## SrRhF$_{6}$ (No. 148)
SevenNet-l3i5 (machine-learned potential) results
compression modulus: 15 GPa

## VRe$_{2}$O$_{9}$ (No. 36)
r2SCAN+U+rVV10 results
compression modulus: 37 GPa

## MnCr2IrO8 (Cmmm)
r2SCAN+U results
compression modulus: 237 GPa

## Y$_{2}$GeS (No. 141)
r2SCAN+rVV10 results
compression modulus: 81 GPa

## barium disulfide (No. 140)
r2SCAN+rVV10 results
compression modulus: 49 GPa

## ZrTaSb (I4/mmm)
r2SCAN results
compression modulus: 141 GPa

## BiSiTe3 (P-31m)
r2SCAN+rVV10 results
compression modulus: 23 GPa

## Hf2PtAu3 (P4mm)
r2SCAN results
compression modulus: 183 GPa

## KBaBi (No. 216)
r2SCAN results
compression modulus: 19 GPa

## RbScO$_{2}$ (No. 166)
r2SCAN results
compression modulus: 106 GPa

## Cr2TiSe4 (C2/m)
r2SCAN results
compression modulus: 73 GPa

## Sc$_{3}$TiRu$_{4}$ (No. 166)
r2SCAN results
compression modulus: 169 GPa

## ErTiGe (No. 129)
r2SCAN results
compression modulus: 96 GPa

## ScZrAu4 (P4/mmm)
r2SCAN results
compression modulus: 147 GPa

## ordered Ta$_{0.2}$Nb$_{0.8}$C (No. 71)
r2SCAN results
compression modulus: 318 GPa

## Ti$_{2}$RuC (No. 194)
HSE06 results
compression modulus: 228 GPa